Computed values

* Sr3CaO4 (Pm-3m): a model fitted to full electron-phonon transport (PBEsol, on bands fitted to HSE06's) maximum n-type power factor (direction-averaged, from a model fitted to full matrix elements) 4.1 μW/(cm K²)